Simulation summary

With PET-OMat-S (machine-learned potential), we obtain for KCuMoN₂ (P4̄m2) a volume of the conventional unit cell (Z = 1) of 83.08 Å³ and a volume per atom of 16.62 Å³.
With r2SCAN meta-GGA, we obtain for Ca₂CuSnGeAs (P2₁/m) a unit-cell volume (12 atoms) of 298.0 Å³.
With SG4, we obtain for Ag₂HgGeTe₄ (I4̄) a unit cell volume (16 atoms) of 499.3 Å³.
With PET-OMAD-S (machine-learned potential), we obtain for TiAgAl2 (P4/mmm) a unit cell volume (4 atoms) of 63.39 Å³.
With r2SCAN meta-GGA, we obtain for Co₂NbGa (P6₃/mmc) a volume of the conventional unit cell of 108.9 Å³, a number of atoms in the cell of 8 and a volume per atom of 13.61 Å³.
With r²SCAN+rVV10, we obtain for BaTaO2N (Cmc21) a volume of the unit cell of 574.0 Å³ and a number of atoms in the cell of 40.
With r²SCAN+rVV10, we obtain for RhCd₁₂As₂₃ (P1) a unit cell volume (36 atoms) of 882.4 Å³.
Calculations on simple cubic Bi (Pm3̄m) with PET-OMAD-S (machine-learned potential) yield a conventional cell volume (1 atom) of 33.33 Å³ and a volume per atom of 33.33 Å³.